Simulation summary

## GdTmAg2Te4 (space group #35)
r2SCAN+rVV10 results
total magnetization excluding the 4f moments of thulium: 0.00 μB per formula unit